Computed values

Task: estimate the r2SCAN+rVV10 result for Ba2RuRhSi2 in P-4m2, #115.
Answer: unscreened Drude plasma energy 2.46 eV, smallest principal Drude plasma energy ħω_p 2.29 eV, lowest plasmon energy 10.55 eV, absorptance averaged over the solar spectrum in the opaque limit 57 %, T_lum (film thickness 10 nm) 48 % and width of the photon-energy range with hyperbolic dispersion 0.00 eV

Task: estimate the r2SCAN+rVV10 result for C6H4Br2 in P21/c.
Answer: band gap pressure coefficient -131 meV/GPa, theoretical derivative of the band gap with respect to ln V 1.38 eV, theoretical hydrostatic deformation potential of the lowest direct gap (dE/d ln V) 0.04 eV and hydrostatic bulk modulus 10.5 GPa

Q: What does HSE06 hybrid DFT give for CsTl2InBr4 in P2/m, #10 (lattice fixed to that of RbTl2InBr4)?
A: The theoretical energy gap is 2.72 eV.

Q: What does r2SCAN+rVV10 give for silicon aluminum magnesium oxide glass (Si0.5Al0.37Mg0.13O1.685) (remark: a learned potential made the glass)?
A: The specific mass is 2.59 g/cm^3.

Q: What does r2SCAN with HSE06 band edges give for substitutional N on the O site in bismuth indate in Pna2_1, #33 (site at 0.05 0.61 0.46, multiplicity 4, Wyckoff letter a)?
A: The FWHM at room temperature of the luminescence from electron capture by a centre of charge 0 is 0.51 eV.

Task: estimate the r2SCAN+rVV10 result for ZnGaPS in R3m, #160.
Answer: formation energy -0.72 eV/atom

Q: What does r2SCAN meta-GGA give for Rb2Na2SiO4 in Pbca, #61?
A: The principal EFG component Vzz at the Si site is -0.45 ×10²¹ V/m² and the quadrupole asymmetry parameter for silicon is 0.95.

Task: estimate the derived from HSE06, and from the study of a defect (r2SCAN, against HSE06's band edges) result for a H interstitial in Al2Si2O7 in C2/c, #15.
Answer: E_form(H⁺) at the H donor level 2.77 eV

Task: estimate the rVV10 result for ZnTlF6 in P-1, #2 (lattice fixed to that of HgTlF6).
Answer: density of electronic states g(E) within roughly 0.2 eV on either side of the Fermi level 0.835 states/eV per atom

Task: estimate the r2SCAN meta-GGA result for Y6Al2C in Fm-3m, #225.
Answer: mean Y Bader volume 19.7 Å³, mean Al Bader volume 43.4 Å³ and mean C Bader volume 18.2 Å³

Task: estimate the HSE06 hybrid DFT result for a Ba4MnGa2S6F4(0 0 1) slab in Cmce, #64 (top layer half a layer of F, then Ga, from the bulk band edges).
Answer: CBM depth below vacuum 1.96 eV

Task: estimate the r2SCAN meta-GGA result for Ca4PtGe3 in Pmm2.
Answer: mean Ca Bader volume 15.2 Å³, mean Pt Bader volume 36.6 Å³ and mean Ge Bader volume 33.3 Å³

Q: What does HSE06 hybrid DFT give for interstitial H in Zr3O3N2 in Cm?
A: The (1+/1−) level relative to the valence band maximum is 2.95 eV and the (1+/1−) level's depth below the conduction band minimum is 0.93 eV.

Q: What does HISS give for Heusler TiCu2Al ((110)-plane biaxial strain: +1%)?
A: The wavenumber of the lowest-lying optical phonon at the Brillouin zone centre (negative if imaginary) is 141.5 1/cm.

Q: What does r2SCAN+rVV10 give for Sn(OH)Br in C2/m, #12?
A: The O–H nearest-neighbor distance is 0.97 angstrom, the Sn–O nearest-neighbor distance is 2.20 angstrom and the H–Br nearest-neighbor distance is 2.77 angstrom.

Q: What does r2SCAN+rVV10 give for Se-Si-As-Te glass (23 at.% Si, 18 at.% As and 18 at.% Te, balance Se) (remark: a learned potential made the glass)?
A: The harmonic phonon specific heat at 500 K is 0.320 kJ/(kg K) and the harmonic phonon specific heat at 600 K is 0.323 kJ/(kg K).